Computed values

According to DFT (r2SCAN), tetragonal VWPt14 (space group #123) has a states at the Fermi level per eV per atom of its element (V 3d) of 1.42, a states at the Fermi level per eV per atom of its element (W 5d) of 0.82 and a states at the Fermi level per eV per atom of its element (Pt 5d) of 0.86.

According to r2SCAN+rVV10, hexagonal CaTiSe3 (space group #194) has a states at the Fermi level per eV per atom of its element (Ca 3d) of 0.039, a states at the Fermi level per eV per atom of its element (Ti 3d) of 0.41 and a states at the Fermi level per eV per atom of its element (Se 4p) of 0.34.

At the r2SCAN+rVV10 level, cubic Ca2P (space group #225) shows a states at the Fermi level per eV per atom of its element (Ca 3d) of 0.43 and a states at the Fermi level per eV per atom of its element (P 3p) of 0.056.

At the DFT (r2SCAN) level, orthorhombic Sr2Pd4Ga3 (space group #64) shows a states at the Fermi level per eV per atom of its element (Sr 4d) of 0.34, a states at the Fermi level per eV per atom of its element (Pd 4d) of 0.20, a states at the Fermi level per eV per atom of its element (Ga 4s) of 0.067 and a states at the Fermi level per eV per atom of its element (Ga 4p) of 0.50.